compound & space group & functional & energy relative to the composition-weighted average of ZnTe and ZnSe in their F-43m forms [meV/atom] \\
\hline
ordered ZnTe$_{0.5}$Se$_{0.5}$ & #115 & r²SCAN+D3(BJ)-ATM & 24.93 \\